Computed values

Q: What does r2SCAN+rVV10 give for Ru₃AlSb₄ (Pm, no. 6)?
A: The unit cell volume is 622.1 Å³ and the number of formula units Z is 4.